Compound & Space group & Method & Result \\
\hline
ZnPt$_2$In & Pmm2 & MACE-MPA-0 (machine-learned potential) & volume of the conventional unit cell 66.01 Å³; number of atoms in the cell 4; volume per atom 16.50 Å³ \\
RhSn$_4$ & R$\bar{3}$m & r2SCAN & volume of the conventional unit cell (hexagonal axes, 15 atoms) 366.0 Å³ \\
InGa4Te7 & Pmn21 & r²SCAN+rVV10 & volume of the conventional unit cell (24 atoms) 799.0 Å³; volume per atom 33.29 Å³ \\
In$_4$Sb$_3$Bi & Amm2 & PET-MAD-S 1.6 (machine-learned potential) & volume of the conventional unit cell (Z = 2) 572.2 Å³; volume per atom 35.76 Å³ \\
Co8Fe3Ru3Ni2 & Fmm2 & PBEsol & volume of the conventional unit cell (Z = 4) 696.0 Å³; volume per atom 10.88 Å³ \\
ScTaO$_4$ & I$\bar{4}$m2 & r2SCAN & volume of the conventional unit cell (12 atoms) 157.8 Å³; volume per atom 13.15 Å³ \\
TlBi$_2$B$_5$O$_{12}$ & Pnma & HSE06+D3 & volume of the conventional unit cell (Z = 4) 948.8 Å³ \\
Ag$_3$Au$_3$TaNbS$_8$ & C222 & PBEsol & volume of the conventional unit cell 820.5 Å³; number of formula units Z 2 \\
CsIn$_2$VS$_4$ & I$\bar{4}$2m & PBE & volume of the conventional unit cell (16 atoms) 481.1 Å³ \\
GaAl2Sb3 & I-4m2 & PBEsol+D3 & volume of the conventional unit cell (12 atoms) 346.8 Å³ \\
TiNbCGe & R3m & PBE & volume of the conventional unit cell (hexagonal axes, 12 atoms) 171.0 Å³ \\
Ca$_2$ZnSi & Amm2 & optB88-vdW & volume of the conventional unit cell (Z = 2) 198.7 Å³ \\
In$_3$Al$_5$P$_8$ & Cm & PET-OMat-S (machine-learned potential) & volume of the conventional unit cell 728.1 Å³; number of formula units Z 2 \\
Ga$_5$AlN$_4$Sb$_2$ & P3m1 & PBEsol & volume of the conventional unit cell 190.8 Å³; number of atoms in the cell 12 \\
C$_{15}$H$_{10}$O$_2$ & P$\bar{1}$ & r²SCAN+D3(BJ) & volume of the conventional unit cell (54 atoms) 498.6 Å³; volume per atom 9.234 Å³ \\
Ta$_2$NbW$_8$ & C2/m & r2SCAN & volume of the conventional unit cell (Z = 2) 360.1 Å³ \\
Ga2SbAs & P3m1 & PET-OMat-S (machine-learned potential) & volume of the conventional unit cell 107.7 Å³; number of atoms in the cell 4 \\
K$_4$(CO$_3$)(O$_2$) & P$\bar{1}$ & r2SCAN & volume of the conventional unit cell (Z = 2) 361.4 Å³ \\
KTaCl$_6$ & Pmmn & r²SCAN+rVV10 & volume of the conventional unit cell 469.4 Å³; number of formula units Z 2; volume per atom 29.34 Å³ \\
Mg$_3$CdS$_3$Se & Cm & r2SCAN & volume of the conventional unit cell 387.2 Å³; number of formula units Z 2; volume per atom 24.20 Å³ \\
SnGe2S3 & P4/mmm & PBEsol & volume of the conventional unit cell (12 atoms) 248.1 Å³ \\
Sb$_2$I$_2$F$_{11}$ & C2 & rev-vdW-DF2 & volume of the conventional unit cell (30 atoms) 544.4 Å³; volume per atom 18.15 Å³ \\
TiTc$_2$Si$_6$ & I4/mmm & r2SCAN & volume of the conventional unit cell (18 atoms) 236.5 Å³ \\
Mn13Pd7Ga & C2 & r2SCAN & volume of the conventional unit cell (Z = 2) 617.4 Å³ \\